r2SCAN+D3(BJ) run on In2IClBr4 (P1) finished: lowest optical phonon at the zone centre (negative if imaginary) = 48.21 cm⁻¹
r2SCAN meta-GGA run on Rh6In2N (rhodium indium nitride) (Fm-3m) finished: mean Bader charge (Rh) = -0.13 e, mean Bader charge (In) = 0.84 e, mean Bader charge (N) = -0.92 e
r2SCAN meta-GGA run on Ca-La-Co compound Ca2La2Co (P4/mmm) finished: formation energy = 0.0 eV/atom
r2SCAN meta-GGA run on Y4Si7 (yttrium silicide) (C2/m) (remark: metallic, and in good metals electrons carry most of the heat) finished: bulk over shear modulus = 2.14, longitudinal sound speed = 5.65 km/s, transverse sound speed = 3.03 km/s, mean sound speed = 3.38 km/s, Debye temperature = 370 K, minimum lattice thermal conductivity = 0.88 W/(m K)